[DFT (r2SCAN)] iridium boride (Ir2B) (No. 194): calculated band gap = 0.0 eV
[DFT (r2SCAN)] Ti3NbC2N2 (No. 123): calculated density = 5.91 g/cm^3, decomposition energy (negative if stable) = 40 meV/atom, cohesive energy (E_coh) = 7.02 eV atom⁻¹, D(E_F) = 0.35 per eV per atom
[r2SCAN + spin-orbit coupling] MgSb2O4 (No. 135): energy separation of the spin-split valence bands = 0.00 meV, valence-band linear Rashba/Dresselhaus spin-splitting coefficient = 0.00 eV Å, conduction-band spin splitting = 0.00 meV, conduction-band spin-splitting coefficient α = 0.00 eV Å
[DFT (r2SCAN)] CrRh6Pt (P4/mmm): modulus of elasticity in shear = 145 GPa, elastic modulus = 365 GPa, Poisson ratio = 0.26, calculated density = 13 g/cm^3, incompressibility K = 250 GPa, universal anisotropy factor A_U = 0.36
[DFT (r2SCAN)] intermetallic ZrPdPtAu (No. 119): imaginary part of the interband dielectric function at 0.5 eV = 0.59, imaginary part of the interband dielectric function at 0.75 eV = 5.0, imaginary part of the interband dielectric function at 1 eV = 7.6, imaginary part of the interband dielectric function at 1.25 eV = 10, imaginary part of the interband dielectric function at 1.5 eV = 16, imaginary part of the interband dielectric function at 2 eV = 26
[r2SCAN+D4] CuSO4 (copper sulfate) (No. 11), 2D sheet, 2-layer (remark: not the ground state): surface ionization energy = 7.7 eV
[r2SCAN+rVV10 with HSE06 band edges] Cmcm Al2TiO5(010) on P-4m2 AlInP2(100) [zincblende (110)]: valence band offset E_v(Al2TiO5) − E_v(AlInP2) = -2.67 eV, conduction band offset E_c(Al2TiO5) − E_c(AlInP2) = -0.136 eV
[r2SCAN+rVV10] amorphous Si62B22C10N6 at 2.080 g/cm³ (remark: a learned potential made the glass; this method failed its lab check; its conductivities tend to be low): thermal conductivity at 600 K from Allen-Feldman theory = 0.742 W/m·K
[DFT (r2SCAN)] V5Cr3 (P4/mmm): magnetic moment = 0.1 μB/atom
[DFT (r2SCAN)] intermetallic In2Ga9Al (No. 123): plasma frequency = 8.12 eV, Fermi-surface rms average of v_F = 11.2 ×10⁵ m/s, ρ_0 × λ = 8.93 ×10⁻¹⁶ Ω m², lowest Drude plasma frequency = 5.51 eV, largest principal plasma frequency = 9.14 eV, ρλ product along the best axis = 7.28 ×10⁻¹⁶ Ω m²
[DFT (r2SCAN)] betaII-lithium orthovanadate: formation energy from the elements = -2.6 eV atom⁻¹
[DFT (r2SCAN)] strontium rhodium boride (SrRh3B2) (No. 191): plasma frequency = 3.65 eV, Fermi-surface rms average of v_F = 5.70 ×10⁵ m/s, ρ_0 × λ = 22.4 ×10⁻¹⁶ Ω m², lowest Drude plasma frequency = 3.20 eV, largest principal plasma frequency = 4.41 eV, ρλ product along the best axis = 15.6 ×10⁻¹⁶ Ω m²
[r2SCAN+rVV10] orthorhombic ZrPtGe(001)/cubic CaO(100) junction, coincidence cell 2: d_min (film–substrate) = 2.07 angstrom, interface dipole barrier = 2.68 eV
[r2SCAN with HSE06 band edges] GaVO4 (C2/m), O vacancy, site 4i at 0.14 0 1.0, in the growth that favours it most: formation energy (E_F = E_g/2) = 0.21 eV
[r2SCAN + spin-orbit coupling] calcium copper phosphide (CaCu4P2) (No. 136) (remark: The undoped crystal's own electrons and holes change the coefficient by 10 μV/K or more up to 10²¹ per cm³ at 300 K, up to 10²¹ at 600 K and up to 10²¹ at 900 K, and the second set's often at heavier doping and lower temperature too. Those values, of which some even have their sign reversed, hang on the overlap, and on giving electrons and holes the same relaxation time. r2SCAN can close a real gap): undoped thermopower S at 300 K with relaxation time inversely proportional to the DOS = -10 μV K⁻¹, undoped thermopower S at 600 K with relaxation time inversely proportional to the DOS = -12 μV K⁻¹, undoped thermopower S at 900 K with relaxation time inversely proportional to the DOS = -12 μV K⁻¹
[hybrid DFT (HSE06)] NiAu (P4/nmm), (001) surface, 20.8 Å film (remark: doubtful: it includes the strain energy of another functional's geometry): surface energy = 0.8 J/m²
[r2SCAN+rVV10] hafnium tin oxide (HfSnO3) (No. 148): calculated density = 6.74 g/cm^3, cohesive energy (E_coh) = 6.50 eV atom⁻¹
[ensemble Monte Carlo (on r2SCAN's valleys corrected by HSE06)] strontium zinc oxide (SrZn2O3) (No. 71): Monte Carlo electron mobility along the field = 140 cm² V⁻¹ s⁻¹, average carrier energy for electrons under a 300 kV/cm applied field = 0.153 eV, transient electron drift velocity averaged over the initial 50 nm at 300 kV/cm = 1.69 10⁷ cm/s, drift velocity of electrons in an electric field of 300 kV/cm = 1.78 10⁷ cm/s
[DFT (r2SCAN)] intermetallic Y3Mg2Au4 (No. 38) (remark: metallic, and in good metals electrons carry most of the heat): B/G = 3.15, compressional wave velocity = 3.63 km/s, shear sound velocity = 1.71 km/s, average sound speed v_avg = 1.93 km/s, Debye temperature = 205 K, glass limit of κ_lat = 0.50 W/m·K
[HSE06 + spin-orbit coupling] CsAgCl3 (I4/mmm): intrinsic conductivity per unit relaxation time (σ/τ) at T = 300 K = 100 ×10¹⁸ per Ω m s, intrinsic conductivity per unit relaxation time (σ/τ) at T = 600 K = 100 ×10¹⁸ per Ω m s, intrinsic conductivity per unit relaxation time (σ/τ) at T = 900 K = 100 ×10¹⁸ per Ω m s
[DFT (PBEsol)] potassium calcium tin oxide (KCaSn2O6) (No. 65), with the lattice vectors of KCaNb2O6: calculated band gap = 0.0 eV
[HSE06 + spin-orbit coupling] CsSb2S4 (No. 2), hole transport: maximum power factor per unit relaxation time (PF/τ) for Seebeck magnitudes ≥ 100 μV/K at 300 K = 8.6 ×10¹⁰ W/(m K² s)
[DFT (r2SCAN)] Hf4Ni2SbP (No. 6): Fermi-level DOS including spin-orbit effects = 0.61 per eV per atom
[PET-OMat-S (machine-learned potential)] Ni2CuSn (I4/mmm): G_VRH = 45.84 GPa, VRH-averaged elastic modulus E = 124.8 GPa, elastic tensor component C11 = 209.1 GPa, elastic tensor component C12 = 96.41 GPa, elastic tensor component C13 = 140.3 GPa, elastic tensor component C33 = 171.6 GPa